Simulation summary

r2SCAN predicts that o-HfO₂ in Pca2₁ (under uniaxial strain of -4.5% in the [001] direction, other dimensions fixed) has a nearest-neighbor distance averaged over all atoms of 2.038 angstrom, a d_min(O–first shell) of 2.013 angstrom and a d_max from O to its first coordination shell of 2.184 angstrom.
HSE06 gives a (110) slab of ScGa₂N₃ in Cmc2₁ (9.7 Å slab) a nearest-neighbor distance averaged over all atoms of 1.915 angstrom, an extent of the slab's atomic coordinates along the surface normal of 8.640 angstrom and a closest atom–atom distance of 1.824 angstrom.
PBEsol predicts that Fe₂TlTe₃ in Cmcm (90° spin spiral) has a nearest-neighbor distance averaged over all atoms of 2.628 angstrom.
r2SCAN predicts that a (001) slab of YbNiGa in Pnma (7.3 Å slab) has a nearest-neighbor distance averaged over all atoms of 2.540 angstrom, an extent of the slab's atomic coordinates along the surface normal of 6.395 angstrom and a closest atom–atom distance of 2.370 angstrom.
r2SCAN predicts that Mn₅C₃ in I4/mcm (keeping the Mn₅B₃ lattice) has a nearest-neighbor distance averaged over all atoms of 2.089 angstrom and a C-site bond distance averaged over the first neighbor shell of 2.278 angstrom.
r2SCAN predicts that a 2D sheet of HfZrSn₂Se₈ has a nearest-neighbor distance averaged over all atoms of 2.686 angstrom, a separation of the outermost nuclei along the surface normal of 3.146 angstrom, a unit cell dimension a of 7.567 angstrom, a length of lattice vector b of 13.40 angstrom, an average bond length from Zr to its 6 closest atoms of 2.710 angstrom and an average bond length from Hf to its 6 closest atoms of 2.685 angstrom.
r2SCAN+D3(BJ) predicts that a 2D sheet of VTe₂ in R3m (1 layer thick) has a nearest-neighbor distance averaged over all atoms of 2.709 angstrom, a separation of the outermost nuclei along the surface normal of 3.475 angstrom and a unit cell dimension a of 3.600 angstrom.
r2SCAN predicts that SrHfN₂ in R-3m (keeping the CaHfN₂ lattice) has a nearest-neighbor distance averaged over all atoms of 2.280 angstrom and a mean distance d_avg of the 6 nearest atoms from the Sr site of 2.522 angstrom.
r2SCAN predicts that Nb₂Ru₃ in I4/mmm (keeping the V₂Ru₃ lattice) has a nearest-neighbor distance averaged over all atoms of 2.537 angstrom and a mean distance d_avg of the 8 nearest atoms from the Nb site of 2.577 angstrom.
PBEsol gives RbIn₂TiCl₆ in R3 ((0001) biaxial strain, ε∥ = +1.5%, ε⊥ = 0) a nearest-neighbor distance averaged over all atoms of 2.625 angstrom, a d_min(In–first shell) of 3.046 angstrom and a d_max from In to its first coordination shell of 3.239 angstrom.
r2SCAN gives Ca₂AuB in R3m (keeping the Ca₂IrB lattice) a nearest-neighbor distance averaged over all atoms of 2.561 angstrom and a mean distance d_avg of the 3 nearest atoms from the Au site of 2.120 angstrom.
r2SCAN gives Ru₃Pd₃Al₅Sn in Cmm2 ((001) biaxial strain, ε∥ = +1%, ε⊥ = 0) a nearest-neighbor distance averaged over all atoms of 2.603 angstrom, a d_min(Al–first shell) of 2.561 angstrom and a d_max from Al to its first coordination shell of 3.216 angstrom.
r2SCAN gives cubic KTaO₃ ([001]–[110] shear strain: +5.4%) a nearest-neighbor distance averaged over all atoms of 2.150 angstrom, a d_min(Ta–first shell) of 1.995 angstrom and a d_max from Ta to its first coordination shell of 1.996 angstrom.
r2SCAN predicts that a (010) slab of AgGeSiP₃ in Cm (5.6 Å slab) has a nearest-neighbor distance averaged over all atoms of 2.289 angstrom, an extent of the slab's atomic coordinates along the surface normal of 4.686 angstrom and a closest atom–atom distance of 2.203 angstrom.
PBEsol gives VF₃ in Pm-3m (90° spin spiral) a nearest-neighbor distance averaged over all atoms of 1.918 angstrom.
PBEsol gives CdPbSSe in R3m (keeping the MgPbSSe lattice) a nearest-neighbor distance averaged over all atoms of 2.774 angstrom and a mean distance d_avg of the 6 nearest atoms from the Cd site of 2.743 angstrom.
HSE06+D3 gives XeF₄ in I4/m ([001]–[110] shear strain: +3%) a nearest-neighbor distance averaged over all atoms of 1.949 angstrom, a d_min(F–first shell) of 1.949 angstrom and a d_max from F to its first coordination shell of 1.949 angstrom.
r2SCAN predicts that CaCu₄As₂ in P4₂/mnm (keeping the CaCu₄P₂ lattice) has a nearest-neighbor distance averaged over all atoms of 2.465 angstrom and a mean distance d_avg of the 6 nearest atoms from the As site of 2.404 angstrom.
r2SCAN predicts that NaCuIn₂Se₄ in I-42m (keeping the AgCuIn₂Se₄ lattice) has a nearest-neighbor distance averaged over all atoms of 2.486 angstrom and a mean distance d_avg of the 4 nearest atoms from the Na site of 2.710 angstrom.
r2SCAN predicts that Zn₂HgSe₂Te in Cm ([100]–[010] shear strain: +1.5%) has a nearest-neighbor distance averaged over all atoms of 2.536 angstrom, a d_min(Se–first shell) of 2.458 angstrom and a d_max from Se to its first coordination shell of 2.626 angstrom.
r2SCAN predicts that the (110) surface of Y5InAl4 in P4/mmm (7.6 Å film) has a nearest-neighbor distance averaged over all atoms of 3.128 angstrom, an extent of the slab's atomic coordinates along the surface normal of 5.446 angstrom and a closest atom–atom distance of 3.073 angstrom.
HSE06 gives Ba₅Bi₂OSe in P4/mmm (keeping the Ba₅Bi₂OTe lattice) a nearest-neighbor distance averaged over all atoms of 3.182 angstrom and a mean distance d_avg of the 6 nearest atoms from the Se site of 3.533 angstrom.
PBEsol gives a (11-20) slab of HgBiAs in R3m (4.0 Å slab) a nearest-neighbor distance averaged over all atoms of 2.723 angstrom, an extent of the slab's atomic coordinates along the surface normal of 1.927 angstrom and a closest atom–atom distance of 2.698 angstrom.
PBEsol gives a (110)-cut slab of RuPt₃ (film thickness ~10 Å, {100}-oriented with respect to the parent cubic axes, Ni in place of the outermost Pt) a nearest-neighbor distance averaged over all atoms of 2.536 angstrom, a separation of the outermost nuclei along the surface normal of 7.308 angstrom and a first-neighbor distance from a substitutional site to the film's host atoms of 2.451 angstrom.